Calculated properties

formula	symmetry	case	theory	remark	result
MoBa₂O₃F₄	#9	-	HSE	-	computed minimum direct band gap 4.70 eV; computed fundamental gap including spin–orbit effects 4.69 eV
MnGaNbO6	P42nm	-	r²SCAN+U	-	n(Nb 4d) per atom summed over filled states 2.4; Nb 4d-band center vs. VBM (occupied states) -4.19 eV; n(O 2p) per atom summed over filled states 4.9; O 2p-band center vs. VBM (occupied states) -2.92 eV
ZrMn2Ni9	P4/mmm	-	r²SCAN	-	elastic stiffness constant C11 265 GPa; elastic stiffness constant C12 140 GPa; elastic stiffness constant C13 145 GPa; elastic stiffness constant C33 254 GPa; elastic stiffness constant C44 120 GPa; elastic stiffness constant C66 120 GPa
smithsonite (ZnCO3)	R-3c	-	LAK	-	G_iso 58.2 GPa; effective isotropic Young modulus Y 153 GPa; orientation-averaged Poisson's ratio 0.316; c11 265 GPa; c12 120 GPa; c13 86.5 GPa
FeSr₂SbO₆	#2	-	r²SCAN+U	-	electron density-of-states effective mass 2.0 m₀; 300 K effective density of conduction-band states N_C 7.2e+19 per cm³; separation between the lowest conduction band and the next one of the same spin 0.11 eV; hole mass 0.97 m₀; m*_DOS,h 2.3 m₀; N_v at 300 K 8.5e+19 per cm³
β-PbO2	P42/mnm	(110) surface, ending in O over Pb2O2	r²SCAN	-	azimuthally averaged tensile surface stress 1.0 N/m
Sn₂CdBeP₄	#82	-	r²SCAN	-	m* of holes parallel to the (001) plane 0.35 m₀; hole effective mass along c 0.44 m₀
Ga₂InTe₃	#12	bromine replacing tellurium, Wyckoff site 4i, x = 0.47, y = 0, z = 0.68	r²SCAN+rVV10 with HSE06 band edges	-	no-phonon line energy for electron trapping by the defect in charge state 0 0.90 eV; reorganization energy for electron capture by the q = 0 defect 0.44 eV; mean phonon energy E_ph for capture of an electron by the 0 charge state 12 meV; Huang–Rhys factor S (lower bound, electron capture, q = 0) 37.3; classical barrier for nonradiative electron capture in the 0 charge state 0.13 eV; vertical emission energy for radiative electron capture by the 0 state 0.47 eV
PdRhCa₂	#123	-	r²SCAN	-	unscreened plasma frequency 5.22 eV; root mean square (RMS) electron velocity on the Fermi surface 7.59 ×10⁵ m/s; ρλ 14.9 ×10⁻¹⁶ Ω m²; plasma frequency along the direction where it is lowest 4.67 eV; ω_p,max 6.17 eV; ρλ along the most favorable axis 11.8 ×10⁻¹⁶ Ω m²
PdCoO₂(0001)/molybdenum mononitride (101̄1), coincidence cell 2	-	-	r²SCAN+rVV10	-	work of separation W_sep 4.51 J m⁻²; minimum interfacial distance 1.98 angstrom; contact potential 0.519 eV
PtNiSi₂	#11	-	r²SCAN	without LO-TO splitting	top zone-centre optical mode 412 1/cm
RbNaBi2O4	C2	-	r²SCAN shifted to the HSE06 gap	-	refractive index n (λ → ∞) 1.97; high-frequency relative permittivity 3.87; n(589 nm) 2.04; long-wavelength refractive-index anisotropy 0.156; refractive-index anisotropy at 589 nm 0.179; Abbe number 17
Cu₂O	#224	magnesium replacing copper	HSE	-	spin magnetic moment in the +1 charge state 0 Bohr magnetons; spin magnetic moment in the 0 charge state 1 Bohr magnetons
double perovskite NbInSr₂O₆	#14	magnesium replacing indium	r²SCAN with HSE06 band edges	further charges may be stable	no-phonon line energy for electron trapping by the defect in charge state 0 4.36 eV; reorganization energy for electron capture by the q = 0 defect 1.24 eV; mean phonon energy E_ph for capture of an electron by the 0 charge state 51 meV; Huang–Rhys factor S (lower bound, electron capture, q = 0) 24.5; classical barrier for nonradiative electron capture in the 0 charge state 1.95 eV; vertical emission energy for radiative electron capture by the 0 state 3.12 eV
La₃AsTe₆	#36	-	r²SCAN+rVV10	-	conduction-band effective mass along a 0.57 m₀; electron m* (∥ b) 0.72 m₀; effective mass of electrons along the crystallographic c axis 1.4 m₀
1T-NbS₂	#164	-	HSE06+D3(BJ)	-	cell volume per atom 17.7 Å³/atom
Zn₆Fe₆Sc	#71	-	r²SCAN	-	Sc atomic magnetic moment μ(Sc) -0.51 Bohr magnetons
Pd8Te	I4/mmm	+1% uniaxial strain along [001]	PET-OMat-S (machine-learned potential)	-	lowest optical phonon frequency at Γ (imaginary shown as negative) 57.51 1/cm
amorphous Si₀.₅₁Ti₀.₂₅La₀.₁₈Zr₀.₀₆O₁.₉₁	-	-	r²SCAN+rVV10	a learned potential made the glass; this method failed its lab check; its conductivities tend to be low	harmonic (Allen-Feldman) thermal conductivity at 600 K 0.920 W/mK
YBa₃Sb₂O₉	#164	-	r²SCAN	-	unscreened plasma frequency 2.12 eV; root mean square (RMS) electron velocity on the Fermi surface 5.18 ×10⁵ m/s; ρλ 60.9 ×10⁻¹⁶ Ω m²; plasma frequency along the direction where it is lowest 0.55 eV; ω_p,max 2.57 eV; ρλ along the most favorable axis 42.1 ×10⁻¹⁶ Ω m²
Ga₂Rh₃La₂	#63	-	r²SCAN	-	orbital-resolved DOS at E_F for La 5d (eV⁻¹ per La atom) 0.31; orbital-resolved DOS at E_F for La 4f (eV⁻¹ per La atom) 0.065; orbital-resolved DOS at E_F for Rh 4d (eV⁻¹ per Rh atom) 0.46; orbital-resolved DOS at E_F for Ga 4s (eV⁻¹ per Ga atom) 0.045; orbital-resolved DOS at E_F for Ga 4p (eV⁻¹ per Ga atom) 0.36
NbMo4Si	Amm2	-	PET-OMat-S (machine-learned potential)	-	lowest optical phonon frequency at Γ (imaginary shown as negative) 88.46 1/cm
Pd₅CoP	#123	-	r²SCAN + spin-orbit coupling	-	magnetic hardness parameter κ 1.84; theoretical limit of the magnetic energy product (BH)_max 23 kJ/m³; spin magnetization 0.34 T
Ni₃WP₅	#44	-	r²SCAN+rVV10	-	density 6.92 g/cc; energy relative to the most stable decomposition products 280 meV/atom; cohesive energy (E_coh) 4.75 eV/atom; Fermi-level density of states 0.30 per eV per atom